When LiHg3 in P63/mmc is calculated with r2SCAN, the unit cell volume is 172.1 Å³, the number of atoms in the cell is 8 and the volume per atom is 21.51 Å³.
We ran rev-vdW-DF2 on orthorhombic GeC in Imm2 and found that its unit cell volume is 170.4 Å³, its number of formula units Z is 6 and its volume per atom is 14.20 Å³.
We ran r2SCAN+D3(BJ) on tetragonal YOI in P4/nmm and found that its unit cell volume is 141.9 Å³ and its number of formula units Z is 2.
We ran PET-OMAD-S (machine-learned potential) on GaAlPAs in P3m1 and found that its unit cell volume is 172.2 Å³ and its number of atoms in the cell is 8.
We ran PET-MAD-S 1.6+D3(BJ) (machine-learned potential) on orthorhombic TaNbN$_{2}$ in Imm2 and found that its unit cell volume is 85.82 Å³ and its number of formula units Z is 2.
We ran PET-OMATPES (a learned potential that was trained on r2SCAN), at its own relaxed structure and not DFT's on orthorhombic GeS in Pnma and found that its unit cell volume (Z = 4) is 174.8 Å³.
We ran r2SCAN+D3(BJ) on trigonal TaWSe$_{3}$Te in P3m1 and found that its unit cell volume (6 atoms) is 135.1 Å³.
When trigonal Hg$_{2}$ZnTe$_{3}$ in P3m1 is calculated with PBEsol, the unit cell volume is 193.6 Å³ and the number of formula units Z is 1.